Simulation summary

| Crystal | Symmetry | Case | Functional | Remark | Result |
|---|---|---|---|---|---|
| bct In(110)/tetragonal TaAs(001) interface | - | - | r²SCAN+rVV10 | - | shortest distance across 3.01 Å; contact potential -0.166 eV |
| Ti4HgGaN2 | P-6m2 | - | r²SCAN | - | volume 13.5 Å³/atom |
| Al4Cr2O9 | P-3c1, no. 165 | (01-11) surface plane, top layer half a plane of O, then Al, half a plane of O and O | r²SCAN+U | - | surface energy 2.12 J/m2 |
| YInTe2 | R-3m | - | r²SCAN+rVV10 | - | field gradient Vzz (Te) 4.69 ×10²¹ V/m²; field gradient's asymmetry (Te) 0.00 |
| Cr3Fe3GeAs2 | P-62m | - | r²SCAN | metallic, and in good metals electrons carry most of the heat | bulk over shear modulus 1.45; longitudinal sound speed 4.91 km/s; transverse sound speed 2.94 km/s; mean sound speed 3.26 km/s; Debye temperature 400 K; minimum lattice thermal conductivity 1.0 W/(m K) |
| anticotunnite magnesium silicide | - | - | r²SCAN | - | colour CIELAB (L*) 80; colour CIELAB (a*) 1; colour CIELAB (b*) -5; colour CIELAB (C*) 5 |
| SnSiO4 | Pmn21 | - | HSE | - | computed band gap 4.00 eV |
| SnS2 | R-3m | - | r²SCAN+rVV10 | - | electron mass (in the ab plane) 0.40 m_e; electron mass (along c) 1.7 m_e |
| PrVGe3 | P63/mmc, no. 194 | (10-11) surface plane, top layer half a plane of Ge, then V and, on the other side, top layer half a plane of Ge, then Ge | r²SCAN | - | mean surface energy 1.32 J/m²; mean tensile surface stress averaged over directions 1.6 N/m |
| ZrP2O6H2 | P-3m1 | - | r²SCAN+D3(BJ) | - | electron effective mass 1.05 m_e |
| Ag2PtZrO5 | C2/m, no. 12 | - | r²SCAN | - | density 7.86 g/cm³; energy above competing phases 87 meV/atom; cohesive energy 4.90 eV/atom |
| CsPb2I5 | Cmmm, no. 65 | - | r²SCAN+rVV10 | - | magnetic moment 0.00 μB/atom |